Y₂CoPt₃Al₄ (P-4m2)
functional: r²SCAN
states at the Fermi level per eV per atom of its element (Y 4d): 0.89
states at the Fermi level per eV per atom of its element (Co 3d): 0.70
states at the Fermi level per eV per atom of its element (Pt 5d): 0.26
states at the Fermi level per eV per atom of its element (Al 3p): 0.52

Mg₁₄HfNb (Amm2)
functional: r²SCAN
states at the Fermi level per eV per atom of its element (Hf 5d): 1.62
states at the Fermi level per eV per atom of its element (Nb 4d): 1.54

Sr₂PdAuAl₄ (Amm2)
functional: r²SCAN
states at the Fermi level per eV per atom of its element (Sr 4d): 0.50
states at the Fermi level per eV per atom of its element (Pd 4d): 0.14
states at the Fermi level per eV per atom of its element (Au 5d): 0.073
states at the Fermi level per eV per atom of its element (Al 3p): 0.41

Sc₅SiTe₅ (C2/m)
functional: r2SCAN+rVV10
states at the Fermi level per eV per atom of its element (Sc 3d): 0.50
states at the Fermi level per eV per atom of its element (Si 3p): 0.061
states at the Fermi level per eV per atom of its element (Te 5s): 0.001
states at the Fermi level per eV per atom of its element (Te 5p): 0.041

CoGaAsO (P4/nmm)
functional: r²SCAN
states at the Fermi level per eV per atom of its element (Co 3d): 0.48
states at the Fermi level per eV per atom of its element (Ga 4s): 0.22
states at the Fermi level per eV per atom of its element (Ga 4p): 0.18
states at the Fermi level per eV per atom of its element (As 4s): 0.030
states at the Fermi level per eV per atom of its element (As 4p): 0.24
states at the Fermi level per eV per atom of its element (O 2p): 0.084

Mg₂Ir₃P (R-3m)
functional: r²SCAN
states at the Fermi level per eV per atom of its element (Ir 5d): 0.52
states at the Fermi level per eV per atom of its element (P 3p): 0.18

Cu₇As (Pmmn)
functional: r2SCAN+rVV10
states at the Fermi level per eV per atom of its element (Cu 3d): 0.10
states at the Fermi level per eV per atom of its element (As 4s): 0.029
states at the Fermi level per eV per atom of its element (As 4p): 0.46

Nb₄Zn (Fmmm)
functional: r²SCAN
states at the Fermi level per eV per atom of its element (Nb 4d): 0.83
states at the Fermi level per eV per atom of its element (Zn 3d): 0.017